DFT results

Q: What does hybrid DFT (HSE06) give for the (311) surface plane of GaMo4Te4Se4 (F-43m) (top layer TeSe, then Ga, from the bulk band edges)?
A: The surface IP is 5.51 eV.

Task: estimate the r²SCAN+U result for RbMnO2 (P-1).
Answer: volume 17.2 Å^3/atom

Q: What does DFT (r2SCAN) give for SrAu5Al2As (P21/m)?
A: The volume is 20.0 Å^3/atom.

Q: What does PET-OMat-S (machine-learned potential) give for Zr2WCrMo2 (C2/m)?
A: The transverse elastic wave velocity in the polycrystal is 2.528 km s⁻¹ and the Debye temperature (elastic) is 325.0 K.

Task: estimate the DFT (r2SCAN) result for TcAl6 (Cmcm).
Answer: minimum technetium–aluminum bond distance d_min 2.50 Å

Task: estimate the r²SCAN+U+rVV10 result for VNICl3 (P-1).
Answer: electron effective mass along a direction 13° from [01−1] 15 mₑ and electron effective mass along a direction 27° from [10−1] 32 mₑ

Q: What does r²SCAN+rVV10 give for the YPt2(110) [Fd-3m]/Cs2ZrCl6(110) [Fm-3m] interface?
A: The shortest nearest-neighbor distance across the interface is 2.82 Å and the interface dipole is 0.41 eV.

Task: estimate the DFT-PBEsol result for P_Se in Y8BiTe4Se3 (R-3m) (1 of 6 replaced).
Answer: density of states within about 0.4 eV of the Fermi energy 0.439 states/eV per atom

Q: What does DFT-PBEsol give for tin dioxide (Fddd)?
A: The bulk elastic modulus is 152 GPa.
When SnO2 (P42/mnm) is measured, the bulk modulus is 212.3 GPa (adiabatic).

Task: estimate the HSE06+BSE result for Cs2RbAsF6 (Fm-3m).
Answer: electron–hole binding energy of the lowest direct excitonic state 1.429 eV, lowest optically allowed excitonic transition energy 4.418 eV and refractive index at 589 nm including excitonic effects 1.665

Task: estimate the DFT-PBEsol result for pyrite-type Ir3Te8 (R-3).
Answer: volumetric mass density 10.08 g/cm3, decomposition energy (negative if stable) -18 meV atom⁻¹ and D(E_F) 0.33 per eV per atom

Task: estimate the hybrid DFT (HSE06) result for NaSeO4 (P-1).
Answer: strong-absorption onset (α = 10 μm⁻¹) 6.513 eV, reflectance at 589 nm 5.480 %, RI at 589 nm 1.611, 589 nm extinction coefficient 0.000, RI at 193 nm 2.013 and 193 nm extinction coefficient 0.111

Task: estimate the PET-OMAD-S (machine-learned potential) result for MgIn7La4Pt2Li2 (P1).
Answer: volume 23.2 Å^3/atom

Q: What does DFT (r2SCAN) give for the (10-10) surface plane of ordered AgIn0.5Ga0.5O2 (P-3m1) (top layer AgO2, then InGa, from the bulk band edges)?
A: The surface electron affinity is 4.98 eV.

Q: What does DFT (r2SCAN) give for Ruddlesden-Popper Sr2FeO4?
A: The net magnetization is 0.55 μ_B/atom.

Q: What does DFT (r2SCAN) give for Sc2CuAu (Fm-3m)?
A: The reflectivity for light of wavelength 450 nm is 29 %, the reflectivity for light of wavelength 550 nm is 26 %, the reflectivity for light of wavelength 633 nm is 50 % and the reflectivity for light of wavelength 650 nm is 52 %.

Task: estimate the DFT (r2SCAN) result for the (10-11) surface of Hf2AlN (R-3m) (ending in half a plane of Al over Hf).
Answer: vacuum work function 3.94 eV

Q: What does DFT (r2SCAN) give for NiRh4Al5 (P4/mmm)?
A: The ρλ product along the least favorable axis is 21.4 ×10⁻¹⁶ Ω m².

Task: estimate the DFT (LDA) result for pentatungsten trisilicide (P4/nmm).
Answer: volumetric mass density 14.75 g/cm3, decomposition energy (negative if stable) 4 meV atom⁻¹ and D(E_F) 0.25 per eV per atom
When W5Si3 (I4/mcm) is measured, the density is 14.4 g/cm³ (298 K).

Q: What does DFT (r2SCAN) give for the Si 2p core level of chalcopyrite ZnSiP2 (I-42d) (reference: silicon, in space group 227)?
A: The core-electron binding energy (CEBE) measured from the VB top is 99.84 eV, the ΔBE is 1.05 eV, the initial-state term of the binding energy shift ΔE_B is 0.86 eV and the final-state contribution to the core-level shift is 0.19 eV.

Q: What does DFT (r2SCAN) give for ordered Mg0.5Hg0.5Te (I-42d)?
A: The formation energy from the elements is -0.62 eV/atom.

Task: estimate the BEEF-vdW result for RuCo4Al5 (P4/mmm).
Answer: volume 12.1 Å^3/atom

Task: estimate the DFT (r2SCAN) result for rhombohedral aluminum fluoride.
Answer: 298 K rms displacement ⟨u_c²⟩^(1/2) of aluminum atoms 0.061 Å, square root of the mean-square displacement (MSD) of Al along an axis normal to c at 298 K 0.063 Å, 298 K rms displacement ⟨u_c²⟩^(1/2) of fluorine atoms 0.088 Å and square root of the mean-square displacement (MSD) of F along an axis normal to c at 298 K 0.086 Å

Task: estimate the DFT (r2SCAN) result for Ca4InSn2 (R-3m) (remark: metallic, and in good metals electrons carry most of the heat).
Answer: bulk/shear modulus ratio 1.59, P-wave velocity V_P 4.04 km s⁻¹, transverse elastic wave velocity v_t 2.36 km s⁻¹, Debye velocity 2.62 km s⁻¹, T_D 248 K and minimum lattice contribution to the thermal conductivity 0.49 W m-1 K-1

Task: estimate the DFT (r2SCAN) result for TiNi2Ge (P63/mmc) (using the ZrNi2Ge cell parameters).
Answer: basal-plane resistivity due to electron-phonon scattering at 300 K 45.35 uOhm cm, phonon resistivity ρ_ph parallel to c at T = 300 K 183.2 uOhm cm, λ_ep 0.592 and mean free path l_e of conduction electrons at 300 K 3.742 nm

Q: What does r²SCAN+rVV10 give for Ag3SnTe4 (I-42m)?
A: The formation energy from the elements is -0.09 eV/atom.

Q: What does hybrid DFT (HSE06) give for Lu6Ge4O17 (P2/c)?
A: The calculated direct band gap is 5.38 eV, the calculated fundamental gap including spin–orbit effects is 5.36 eV, the volumetric mass density is 7.24 g/cm3 and the decomposition energy (negative if stable) is -8 meV atom⁻¹.

Q: What does DFT (r2SCAN) give for Zr2CN (R-3m)?
A: The bulk elastic modulus is 247 GPa.

Task: estimate the DFT (r2SCAN) result for RhIrAl2 (Fm-3m).
Answer: imaginary part of the dielectric function at 633 nm 15

Q: What does hybrid DFT (HSE06) give for Ba3Sr3As2P4 (P-62m)?
A: The calculated direct band gap is 1.38 eV and the calculated fundamental gap including spin–orbit effects is 1.10 eV.

Task: estimate the hybrid DFT (HSE06) result for HfPdNiAl (P63mc).
Answer: calculated energy band gap 0.00 eV

Task: estimate the DFT (r2SCAN) result for Fr6Se2IBr (P-6m2).
Answer: formation energy from the elements -1.35 eV/atom